Simulation summary

- ZrMnSi [Pnma]: r2SCAN meta-GGA spectrally averaged (400–700 nm) volume-normalised absorption of a small nanosphere in water 14.0 μm² per μm³
- Sr<sub>6</sub>Bi<sub>2</sub>NS [Fm-3m]: r2SCAN+rVV10 mean Sr Bader volume 21.9 Å^3, mean Bi Bader volume 66.8 Å^3, mean N Bader volume 20.4 Å^3, mean S Bader volume 31.9 Å^3
- Co<sub>4</sub>ZnGe<sub>6</sub> [I-42m]: r2SCAN meta-GGA bare Drude plasma energy 2.91 eV, smallest principal value of unscreened ħω_p 1.87 eV, lowest-energy plasmon 18.75 eV, opaque-surface solar absorptance α<sub>sol</sub> 52 %, VLT (10 nm film) 23 %, spectral width of the hyperbolic regime 0.00 eV
- WPt5 [P-62m]: PET-OMAD-S (machine-learned potential) incompressibility 277 GPa
- CeEuF<sub>6</sub> [Fm-3m]: r2SCAN meta-GGA formation energy -4.12 eV atom⁻¹
- ErMo<sub>15</sub>C<sub>8</sub> [P1]: DFT (PBEsol) D<sub>calc</sub> 9.42 g/cm3, energy relative to competing phases 36 meV per atom, total density of states (TDOS) at E<sub>F</sub> 0.52 per eV per atom
- (201) Cs2PdI4 surface [P4/mmm]: r2SCAN+rVV10 surface energy σ 0.22 J m-2
- Zr2AgCu [P4mm]: DFT (PBEsol) softest optical mode frequency at q = 0 (negative if unstable) 125.0 1/cm
- ScPt2Si2 [C2/m]: r2SCAN meta-GGA elastic stiffness C11 353 GPa, elastic stiffness C12 116 GPa, elastic stiffness C13 95.4 GPa, elastic stiffness C22 244 GPa, elastic stiffness C23 137 GPa, elastic stiffness C33 242 GPa
- CsCdP<sub>3</sub>O<sub>9</sub> [Pnma]: r2SCAN meta-GGA number of electrons in occupied 5p states per Cs atom 6.0, Cs 5p-band center vs. VBM (occupied states) -5.43 eV, number of electrons in occupied 4d states per Cd atom 10, Cd 4d-band center vs. VBM (occupied states) -5.26 eV, number of electrons in occupied 3p states per P atom 1.1, P 3p-band center vs. VBM (occupied states) -5.48 eV
- MgSc5N6 [C2/m]: r2SCAN meta-GGA shear modulus of elasticity 137 GPa, modulus of elasticity in tension 334 GPa, ν 0.22, D<sub>calc</sub> 4.09 g/cm3, bulk modulus 198 GPa, elastic anisotropy (universal index) 0.02
- Ti<sub>2</sub>Be<sub>2</sub>Ga [P4/mbm]: r2SCAN meta-GGA net magnetic moment μ 0.00 Bohr magnetons per atom
- Fm-3m HfB12(111) on Fd-3m Ti2C(111): r2SCAN+rVV10 work of separation W<sub>sep</sub> 8.47 J m-2, shortest distance across the interface 2.31 angstrom
- Li<sub>2</sub>NbVS<sub>4</sub> [P-6m2]: SevenNet-l3i5 (machine-learned potential) volume 15.3 Å^3/atom
- Cu<sub>5</sub>In [C2/m]: r2SCAN meta-GGA average QTAIM charge of Cu -0.07 e, average QTAIM charge of In 0.37 e
- Ta<sub>2</sub>V<sub>2</sub>Cr<sub>7</sub>FeMo<sub>4</sub> [I-42m]: r2SCAN meta-GGA (remark: doubtful) volume 14.1 Å^3/atom
- Heusler Co<sub>2</sub>MnSi [Fm-3m], single Mn ↔ Si site swap, charge: 0: r2SCAN meta-GGA formation energy of a close antisite pair 1.25 eV
- YGa<sub>4</sub>ScN<sub>6</sub> [P3m1]: r2SCAN meta-GGA softest optical mode frequency at q = 0 (negative if unstable) 33.28 1/cm, mean electronic dielectric constant ε<sub>∞</sub> 5.976, polarization-averaged long-wavelength refractive index 2.445, linear birefringence (e-ray index minus o-ray index) -0.070
- Sc<sub>4</sub>AgGaAl<sub>2</sub> [R-3m]: r2SCAN meta-GGA colour parameter L* 78, colour parameter a* 1, colour coordinate b* 3, C* 3
- Ti<sub>5</sub>Fe<sub>3</sub> [Cmmm]: DFT (PBEsol) D<sub>calc</sub> 6.388 g/cm3, mean nearest-neighbour distance 2.555 angstrom, a-axis lattice constant 5.994 angstrom, b-axis lattice constant 8.346 angstrom, c 4.229 angstrom, average nearest-neighbor distance at the 12-coordinate Ti site 2.708 angstrom
- Ba<sub>2</sub>Se<sub>3</sub>S [P1], free holes: r2SCAN+SOC (remark: The undoped crystal's own electrons and holes change the coefficient by 10 μV/K or more up to 10¹⁹ per cm³ at 900 K, and the second set's often at heavier doping and lower temperature too. Those values, of which some even have their sign reversed, hang on the gap, and on giving electrons and holes the same relaxation time. r2SCAN usually makes a gap too narrow. HSE06 gives these bands a gap of 1.67 eV) 600 K Seebeck coefficient when doped to 1e+18 carriers per cubic centimeter 666 uV/K, 600 K Seebeck coefficient when doped to 1e+19 carriers per cubic centimeter 468 uV/K, 600 K Seebeck coefficient when doped to 1e+20 carriers per cubic centimeter 272 uV/K, 600 K Seebeck coefficient when doped to 1e+21 carriers per cubic centimeter 102 uV/K
- Ni3B [R-3c], on the lattice of Ni3C: r2SCAN meta-GGA softest optical mode frequency at q = 0 (negative if unstable) 60.90 1/cm
- MgCdTe<sub>2</sub> [P-4m2]: r2SCAN+rVV10 shear modulus of elasticity 13 GPa, modulus of elasticity in tension 36 GPa
- Na<sub>4</sub>Si<sub>2</sub>S<sub>5</sub> [P-1]: r2SCAN meta-GGA average QTAIM charge of Na 0.87 e, average QTAIM charge of Si 1.99 e, average QTAIM charge of S -1.49 e
- ZrTaC2 [P3m1], Pb substituting for Ta (site 2 of 3), 1 in 9: HSE06 hybrid DFT energy of substitution 8.30 eV
- CaMo<sub>3</sub>(BO<sub>3</sub>)<sub>4</sub> [C2]: HSE06 hybrid DFT size of the largest magnetic moment inside any molybdenum atomic sphere 1.73 μ_B
- BaAu<sub>2</sub>SnSeS<sub>3</sub> [P1]: r2SCAN and r2SCAN+rVV10 (remark: signs depend on the cell's orientation) ionic Pockels coefficient r22 1.68 pm/V, ionic Pockels coefficient r13 -1.68 pm/V, ionic Pockels coefficient r11 1.58 pm/V, ionic Pockels coefficient r43 -1.33 pm/V, ionic Pockels coefficient r23 1.40 pm/V, ionic Pockels coefficient r32 -0.95 pm/V
- Ca<sub>3</sub>BN<sub>3</sub>(110) covered by ScSi(001): r2SCAN+rVV10 (remark: this method failed a lab check: work of separation) work of separation W<sub>sep</sub> 1.18 J m-2
- SrRh<sub>2</sub>Bi<sub>2</sub> [P2<sub>1</sub>/m]: r2SCAN meta-GGA formation energy -0.47 eV atom⁻¹
- Rb<sub>2</sub>TcIBr<sub>5</sub> [I4mm]: r2SCAN+rVV10 largest sphere-integrated spin magnetic moment 2.21 μ_B
- Pt<sub>4</sub>S<sub>2</sub>Se<sub>5</sub>Te [P3m1]: TM (remark: doubtful: it includes the strain energy of another functional's geometry) formation energy -0.34 eV atom⁻¹
- C<sub>6</sub>H<sub>5</sub>N<sub>2</sub>NaO<sub>6</sub> [C2]: r2SCAN+rVV10 shifted to the HSE06 gap n(589 nm) at 14° from c 1.58, refractive index along the b axis at 589 nm 2.08, n(589 nm) at 18° from the a axis 2.57